DFT results

Q: What does hybrid DFT (HSE06) give for Sc2FeRuIn2 in Amm2 (uniaxially strained by +1.2% along [100])?
A: The maximum distance from Ru to its first-shell neighbors is 2.822 Å and the mean transverse strain ε_trans is -0.365 %.

Task: estimate the r2SCAN+U result for LaGd3Cr4O12 in Pm.
Answer: formation energy relative to the convex hull 7 meV/atom and volumetric mass density 7.38 g/cm3

Q: What does r2SCAN+rVV10 give for NaMn2Te4 in R-3m?
A: The net magnetization is 1.01 μ_B/atom.

Task: estimate the DFT (LDA) result for tungsten-site germanium (Ge_W) (site 2 of 2) in γ-tungstia (1/8 substitution) (remark: doubtful: it includes the strain energy of another functional's geometry).
Answer: substitution energy E_sub 6.77 eV